{"formula": "hexagonal In2TcTh6", "sg": "P-62m", "xc": "r2SCAN meta-GGA", "imaginary part of the dielectric constant due to interband transitions at 0.5 eV": 153, "imaginary part of the dielectric constant due to interband transitions at 0.75 eV": 86, "imaginary part of the dielectric constant due to interband transitions at 1 eV": 58, "imaginary part of the dielectric constant due to interband transitions at 1.25 eV": 47, "imaginary part of the dielectric constant due to interband transitions at 1.5 eV": 40, "imaginary part of the dielectric constant due to interband transitions at 2 eV": 26}
{"formula": "tetragonal BeHgTe2", "sg": "I-42d", "case": "F atom occupying a Te lattice site", "xc": "r²SCAN+rVV10 with HSE06 band edges", "ZPL for capture of a valence-band hole (initial charge state 0) [eV]": 1.10, "⟨ħω⟩ (h⁺ capture, initial q = 0) [meV]": 13, "classical hole capture barrier (q = 0) [eV]": 0.04}
{"formula": "ZrPt3/InGaAs2 (001) interface", "xc": "r²SCAN with HSE06 band edges", "remark": "this method failed its lab check", "electron injection barrier [eV]": 0.04, "hole injection barrier [eV]": 0.48}
{"formula": "tetragonal GaRh6Mn", "sg": "P4/mmm", "xc": "r2SCAN meta-GGA", "shear modulus [GPa]": 98.7, "modulus of elasticity in tension [GPa]": 259, "Poisson's coefficient ν": 0.31, "calculated density [g cm⁻³]": 11.2, "inverse volume compressibility [GPa]": 232, "A_U": 1.1}